Computed values

According to r2SCAN meta-GGA, Cs$_2$MoO$_2$S$_2$ in C2/c, No. 15 (-2.4% biaxial strain in the (001) plane) has a calculated band-gap energy of 2.52 eV.

At the r2SCAN meta-GGA level, Pd$_6$Ag$_3$Ga in P2$_1$/m, No. 11 shows a ρλ along the worst axis of 17.9 ×10⁻¹⁶ Ω m².